tetragonal Mn₂Zn in #139 was studied in r2SCAN, where its total spin moment per formula unit equals 0.00 μB.
Within r2SCAN, tetragonal Ni₄P₂Sc in #136 is found to have a total spin moment per formula unit of 0.00 μB.
orthorhombic GdZn₂ in #74 was studied in r2SCAN, where its total spin moment per formula unit equals 7.8 μB.
Within r2SCAN, tetragonal CuNpOSb in #129 (remark: another spin order may be lower) is found to have a total spin moment per formula unit of 3.47 μB.